Computed values

At the DFT-PBEsol level, K3As5O9 in P31m shows a unit cell volume of 339.6 Å³, a number of formula units Z of 1 and a volume per atom of 19.97 Å³.